Simulation summary

[r2SCAN] CrFe5Al6 (Cmmm): volume of the unit cell (Z = 2) = 312.5 Å³
[r2SCAN] Sn₃SrBa₃Si (No. 44): volume of the unit cell = 587.0 Å³, number of formula units Z = 2